First-principles data

Calculations on cubic HgPb₃S₄ (space group P4̄3m, #215) with LC-ωPBE yield a calculated band gap Eg of 5.04 eV.
With HSE, we obtain for rhombohedral CuFe₃Ni₂O₂₄P₆ (space group R3, #146) a calculated band gap in one spin channel of 3.54 eV.